CdCl2-type CoCl2 (R-3m); r2SCAN+rVV10; unit cell volume (hexagonal axes, Z = 3): 184.2 Å³
BaI2 (I4/mmm); PBEsol+D3; unit-cell volume (6 atoms): 269.6 Å³
β-Li3VO4; r2SCAN+rVV10; conventional cell volume (Z = 2): 165.4 Å³
Na4Au2SbAs (Amm2); PET-OMAD-S (machine-learned potential); unit cell volume: 378.2 Å³; number of formula units Z: 2
cubic perovskite BaNbO3; PBEsol; unit-cell volume (5 atoms): 67.80 Å³
Heusler LaAg2In; PBE; cell volume (16 atoms): 381.0 Å³
Cd2MnPN4 (Fmm2); MACE-MPA-0 (machine-learned potential); cell volume: 411.8 Å³; number of atoms in the cell: 32; volume per atom: 12.87 Å³
Hf3ZrCN3 (Pmmm); PET-OMAD-S (machine-learned potential); conventional cell volume (8 atoms): 93.44 Å³
ZnBeTe2 (Pna2_1); r2SCAN+rVV10; volume of the conventional unit cell: 401.3 Å³; number of atoms in the cell: 16; volume per atom: 25.08 Å³
Ti2TaAl3 (Pmmm); PBEsol; volume of the conventional unit cell (6 atoms): 95.72 Å³; volume per atom: 15.95 Å³
CsBaIrH6 (F-43m); MACE-MPA-0 (machine-learned potential); volume of the conventional unit cell: 597.8 Å³; number of atoms in the cell: 36
Mn3Cu2Zn3 (Immm); PBEsol; unit cell volume (Z = 2): 199.9 Å³; volume per atom: 12.49 Å³